* tetragonal CaGeP (P4/nmm): r2SCAN meta-GGA DOS at EF 0.25 per eV per atom